First-principles data

r²SCAN+rVV10 run on RhCu7 (Fm-3m) finished: V/N = 11.7 Å^3/atom
r2SCAN run on monoclinic Ba4Sr3MgGe4 (Pm, No. 6) finished: V/N = 34.5 Å^3/atom
r2SCAN run on hexagonal Ti3Co2Au3 (P-62m, No. 189), external pressure of 8 GPa finished: V/N = 14.3 Å^3/atom
r2SCAN run on monoclinic PtAuO4 (P21/c, No. 14) finished: V/N = 11.1 Å^3/atom
PET-OMat-S (machine-learned potential) run on tetragonal BaCeCo2O6 (P4/mmm, No. 123), external pressure of 6 GPa finished: V/N = 11.1 Å^3/atom
r²SCAN+U run on Sr3Fe2SnO9 (P-3m1) finished: V/N = 12.1 Å^3/atom
PBEsol run on orthorhombic Ba3Ca (Cmmm, No. 65) finished: V/N = 53.3 Å^3/atom
r2SCAN run on rhombohedral SnSb4As3 (R3m, No. 160) finished: V/N = 27.7 Å^3/atom
BEEF-vdW run on orthorhombic Al2P4N3As3 (Amm2, No. 38) finished: V/N = 18.6 Å^3/atom
PBEsol run on TaAu2 (P6222) finished: V/N = 17.2 Å^3/atom
r2SCAN run on orthorhombic Ni4In (Imma, No. 74) finished: V/N = 12.3 Å^3/atom
SevenNet-0 (machine-learned potential) run on orthorhombic CsLuScF7 (Amm2, No. 38) finished: V/N = 16.3 Å^3/atom
PBEsol run on tetragonal Ti2PbO2 (I4/mmm, No. 139) finished: V/N = 14.3 Å^3/atom
vdW-DF2 run on cubic TiIrRhCu (F-43m, No. 216) finished: V/N = 15.1 Å^3/atom
HSE06 run on cubic CoZnSb (F-43m, No. 216) finished: V/N = 16.5 Å^3/atom
r2SCAN run on La3Pd2Sn4 (C2/m) finished: V/N = 26.7 Å^3/atom